Calculated properties

r2SCAN predicts that the (10-10) surface plane of hexagonal Sr3Ta6Si4O26 (space group P-62m) has a γ_surf of 1.16 J m⁻².

r2SCAN gives the (1 0 0) surface plane of monoclinic La2Ti2SiO9 (space group C2/m) (outermost layer O, subsurface La) a γ_surf of 1.15 J m⁻².

r2SCAN predicts that the (10-10) surface plane of hexagonal LaPt2In (space group P63/mmc) (outermost layer a half-occupied layer of In, subsurface LaPt2) has a γ_surf of 1.17 J m⁻².

r2SCAN+rVV10 predicts that the (0 1 0) surface plane of orthorhombic KScGeO4 (space group Pnma) (remark: may be polar) has a γ_surf of 0.81 J m⁻².

r2SCAN gives the (1 0 -1) surface plane of monoclinic Ir3Si5 (space group P21/c) (outermost layer 4 Si, subsurface Ir) a γ_surf of 1.63 J m⁻².

r2SCAN predicts that the (0 1 -1) surface plane of triclinic KTlRe2O8 (space group P-1) has a γ_surf of 0.18 J m⁻².

PET-OMAD-S+D3(BJ) (machine-learned potential) gives the (110) surface of Sc4Rh5In (space group P4/mmm) (4.5 Å film) a γ_surf of 2.18 J m⁻².

r2SCAN predicts that the (1 0 0) surface plane of fcc elemental lead (outermost layer Pb, subsurface Pb) has a γ_surf of 0.31 J m⁻². Experiment gives Pb (Fm-3m) a mean surface energy of 0.62 J/m² (high temperature, printed temperature unit doubtful).